SrMg₂As₂ in P3̄m1, no. 164 by PBEsol -> softest optical mode frequency at q = 0 (negative if unstable) 106.3 cm^-1, directionally averaged lattice thermal conductivity κ_L at 300 K 7.210 W/(m·K), lattice thermal conductivity perpendicular to the c axis at 300 K 7.345 W/(m·K), κ_L,c(300 K) 6.940 W/(m·K), directionally averaged lattice thermal conductivity at 300 K without isotope scattering 7.292 W/(m·K)
ZrPtGe in F4̄3m, no. 216 by LDA -> softest optical mode frequency at q = 0 (negative if unstable) 180.7 cm^-1, mean high-frequency relative permittivity 17.15, orientationally averaged refractive index in the long-wavelength limit 4.141, birefringence (n_e − n_o) 0.000